formula; space group; functional; result
MgCdSSe; R3m; r2SCAN+SOC; "volume of the unit cell (hexagonal axes) 617.3 Å³; number of atoms in the cell 24"
RuSb2Te; P21/c; r2SCAN+rVV10; "unit cell volume 804.8 Å³; number of formula units Z 8; volume per atom 25.15 Å³"
SnSi9; I-4, #82; PBE; "cell volume V 433.5 Å³; number of formula units Z 2"
Ag2GaAlTe4; I-4, #82; r2SCAN; unit cell volume (16 atoms) 491.5 Å³
SnGe5Si2; Cmm2, #35; LDA; "volume of the unit cell 371.1 Å³; number of formula units Z 2"
CuGe7As8Te20; P1, #1; r2SCAN+rVV10; unit-cell volume (36 atoms) 975.6 Å³
lithium peroxide; F-43m, #216; r2SCAN; conventional cell volume (8 atoms) 83.29 Å³
Rb2Hf3O6(O2); P-1, #2; HSE06; "cell volume (26 atoms) 429.3 Å³; volume per atom 16.51 Å³"
lithium hexafluorozirconate; P-31m, #162; r2SCAN0; unit cell volume (Z = 1) 96.75 Å³
Ba2Y2(CN2)5; C2/m, #12; r2SCAN; "volume of the unit cell 584.4 Å³; number of atoms in the cell 38"
rock-salt zirconium mononitride; Fm-3m, #225; PET-MAD (a learned potential that was trained on r2SCAN), at its own relaxed structure and not DFT's; "cell volume V 97.28 Å³; number of atoms in the cell 8; volume per atom 12.16 Å³"
RbNa2Bi; Pmmn; r2SCAN+rVV10; cell volume (8 atoms) 297.4 Å³
Ta3Ni4Cu; Pmmm, #47; r2SCAN; conventional cell volume (8 atoms) 106.8 Å³
Y2Rh5InB2; P4/mbm; r2SCAN; unit cell volume (Z = 2) 295.8 Å³
Ba2Pt6GeSb; R-3m, #166; r2SCAN; "cell volume (hexagonal axes, 30 atoms) 694.8 Å³; volume per atom 23.16 Å³"
Hg2PO3F; P1; vdW-DF3-opt2; "unit cell volume 125.6 Å³; number of atoms in the cell 7; volume per atom 17.95 Å³"
ordered Ge0.4Si0.6C; P3m1, #156; PET-OMat-S (machine-learned potential); "unit-cell volume (10 atoms) 111.5 Å³; volume per atom 11.15 Å³"
MgSiV2O8; Amm2, #38; PET-OMat-S (machine-learned potential); "volume of the conventional unit cell (Z = 2) 274.2 Å³; volume per atom 11.42 Å³"
CoNbO4; C2/m, #12; r2SCAN; "unit cell volume 281.3 Å³; number of formula units Z 4"
La4N2Se3; Pnnm, #58; SevenNet-l3i5 (machine-learned potential); "unit-cell volume (Z = 2) 474.0 Å³; volume per atom 26.33 Å³"
HfZn2Ga; P4/mmm, #123; r2SCAN; "unit cell volume 63.98 Å³; number of atoms in the cell 4; volume per atom 16.00 Å³"
Ag2GaVO2(AsO4)2; Pna21, #33; r2SCAN+rVV10; conventional cell volume (64 atoms) 822.4 Å³
Al4N2PSb; Pm, #6; r2SCAN; cell volume (Z = 1) 129.6 Å³
BiPd2F8; C2/m; r2SCAN+rVV10; "conventional cell volume 316.8 Å³; number of atoms in the cell 22"